First-principles data

Formula, Symmetry, Functional, Result
Ti5Si3N, "P6_3/mcm, no. 193", r2SCAN, energy above the hull (EAH) 0.0 meV/atom; cohesive energy E_c 5.79 eV atom⁻¹; total DOS at the Fermi energy 0.43 per eV per atom; bare Sommerfeld coefficient 9.18 mJ/(mol K²); mass per unit volume 4.59 g/cm3
Fe6Pd12Zn, "R-3, no. 148", r2SCAN, energy above the hull (EAH) 42 meV/atom; cohesive energy E_c 4.30 eV atom⁻¹; total DOS at the Fermi energy 0.61 per eV per atom; bare Sommerfeld coefficient 27.4 mJ/(mol K²); mass per unit volume 10.35 g/cm3
Ru2HfAl, "P4/mmm, no. 123", r2SCAN, energy above the hull (EAH) 4 meV/atom; cohesive energy E_c 6.44 eV atom⁻¹; total DOS at the Fermi energy 0.50 per eV per atom; bare Sommerfeld coefficient 4.72 mJ/(mol K²); mass per unit volume 11.22 g/cm3; ΔE_f with SOC -0.804 eV atom⁻¹
Ce2WC2, "P4_2/mnm, no. 136", r2SCAN, energy above the hull (EAH) 0.0 meV/atom; cohesive energy E_c 6.57 eV atom⁻¹; total DOS at the Fermi energy 1.00 per eV per atom; bare Sommerfeld coefficient 11.75 mJ/(mol K²); mass per unit volume 9.65 g/cm3; ΔE_f with SOC -0.342 eV atom⁻¹
Ba8PtAu3, "C222, no. 21", r2SCAN, energy above the hull (EAH) 0.0 meV/atom; cohesive energy E_c 3.30 eV atom⁻¹; total DOS at the Fermi energy 0.73 per eV per atom; bare Sommerfeld coefficient 20.5 mJ/(mol K²); mass per unit volume 5.33 g/cm3; ΔE_f with SOC -0.595 eV atom⁻¹
LaCeI4, P2/m, r2SCAN+rVV10, energy above the hull (EAH) 66 meV/atom; cohesive energy E_c 3.94 eV atom⁻¹; total DOS at the Fermi energy 0.66 per eV per atom; bare Sommerfeld coefficient 9.36 mJ/(mol K²); mass per unit volume 5.47 g/cm3; ΔE_f with SOC -1.522 eV atom⁻¹
In3Ga4Sn, "Pmmn, no. 59", r2SCAN, energy above the hull (EAH) 95 meV/atom; cohesive energy E_c 2.63 eV atom⁻¹; total DOS at the Fermi energy 0.44 per eV per atom; bare Sommerfeld coefficient 8.24 mJ/(mol K²); mass per unit volume 6.71 g/cm3; ΔE_f with SOC 0.096 eV atom⁻¹
Li2AgIn8, "P4/mmm, no. 123", r2SCAN, energy above the hull (EAH) 20 meV/atom; cohesive energy E_c 2.44 eV atom⁻¹; total DOS at the Fermi energy 0.39 per eV per atom; bare Sommerfeld coefficient 10.0 mJ/(mol K²); mass per unit volume 6.69 g/cm3